DFT results

r2SCAN gives glassy CaO-Al₂O₃-SiO₂-GeO₂ (molar ratio 36:16.3:25.6:22.1) (remark: a learned potential made the glass) a static relative permittivity ε_r of 8.078. AM05 predicts that an atomically thin sheet of Pt₃S₂Se₄ has a valence band maximum below the vacuum level of 5.86 eV. r2SCAN+rVV10 predicts that glassy Al₀.₇₆Hf₀.₁₇Si₀.₀₇O₁.₄₃N₀.₁₂ (remark: a learned potential made the glass) has a mean Born effective charge of aluminum of 2.84 e, a mean Born effective charge of hafnium of 4.52 e, a mean Born effective charge of nitrogen of -2.29 e, a mean Born effective charge of oxygen of -2.00 e and a mean Born effective charge of silicon of 3.22 e. r2SCAN gives Ag₃AuF₈ (C222, No. 21) a resistivity × MFP, worst axis of 254 ×10⁻¹⁶ Ω m². r2SCAN+SOC predicts that Co₂Ni₈Ge (C2/m, No. 12) has a Co orbital magnetic moment (spin quantization axis along b) of 0.071 Bohr magnetons. r2SCAN+SOC predicts that CrMn2Ir5 (Pbam) has an orbital contribution to the Cr magnetic moment with spins oriented along the a axis of 0.066 Bohr magnetons, an orbital contribution to the Mn magnetic moment with spins oriented along the a axis of 0.072 Bohr magnetons, a Cr orbital moment for magnetization along the c axis of 0.071 Bohr magnetons and a Mn orbital moment for magnetization along the c axis of 0.083 Bohr magnetons. HISS predicts that the (010) surface of NbCoB₂ (Pnma, No. 62) (7.9 Å film) has a computed band gap E_g of 0.00 eV. r2SCAN+SOC predicts that C₁₁H₁₁FN₂O (P2₁, No. 4) has a valence-band spin splitting Δ_v of 0.00 meV and a spin-orbit-induced spin splitting in the conduction band of 0.00 meV.